r2SCAN+rVV10 gives rhombohedral LiSc3Cl8 in R-3m, #166 a magnetic moment per atom of 0.00 Bohr magnetons per atom.

DFT (r2SCAN) predicts that tetragonal Y2CoIn8 in P4/mmm, #123 has a magnetic moment per atom of 0.00 Bohr magnetons per atom.

r2SCAN+rVV10 gives tetragonal Fe3Ni3Sb4 in P4/mmm, #123 (remark: the magnetic order is undecided) a magnetic moment per atom of 0.79 Bohr magnetons per atom.

optPBE-vdW gives cubic V4SiTe8 in F-43m, #216 a magnetic moment per atom of 0.33 Bohr magnetons per atom.